[HSE06] Fe3(PO4)4 [P21/c]: theoretical VBM–CBM gap = 0.41 eV
[r2SCAN] cubic La₁₂GeSi₆ [Im-3]: η of the EFG at Si = 0.00